Q: What does DFT (PBEsol) give for In2AlSb3 (P3m1, No. 156)?
A: The unit cell volume is 391.4 Å³ and the number of formula units Z is 2.

Q: What does DFT (r2SCAN) give for WGaF6 (F-43m, No. 216) (remark: doubtful)?
A: The unit cell volume (Z = 4) is 580.4 Å³.

Q: What does DFT (PBEsol) give for SrPd2ZnAl (I-4m2, No. 119)?
A: The unit cell volume (10 atoms) is 194.9 Å³.

Q: What does PBE+D3(BJ) give for W2Mo2S5Te3 (Cm)?
A: The unit cell volume is 499.3 Å³ and the number of atoms in the cell is 24.

Task: estimate the PET-OMAD-S (machine-learned potential) result for GaAlSb2 (R-3m, No. 166).
Answer: unit cell volume (hexagonal axes) 277.9 Å³ and number of formula units Z 3

Q: What does HSEsol give for Li2Ca2BrCl5 (P1, No. 1)?
A: The unit cell volume is 234.0 Å³, the number of formula units Z is 1 and the volume per atom is 23.40 Å³.

Q: What does DFT (r2SCAN) give for Na2SrSe2 (P-3m1, No. 164)?
A: The unit cell volume (Z = 1) is 138.4 Å³.

Q: What does SevenNet-0 (machine-learned potential) give for BeSe2 (C2/m)?
A: The unit cell volume (Z = 2) is 111.6 Å³ and the volume per atom is 18.59 Å³.